Computed values

monoclinic InAlGa4As2Sb4 (C2) | r2SCAN meta-GGA | mean distance from Al to its 4 nearest neighbours 2.574 Å | mean distance from In to its 4 nearest neighbours 2.719 Å